Simulation summary

- GaSbO4 (gallium antimonate) (space group #65): derived from HSE06, and from the study of doping limits (r2SCAN, against HSE06's band edges) width of the Fermi-level window between the doping limits 1.75 eV
- BeZnGe2N4 (space group #82): derived from HSE06, and from the study of doping limits (r2SCAN, against HSE06's band edges) width of the Fermi-level window between the doping limits 1.75 eV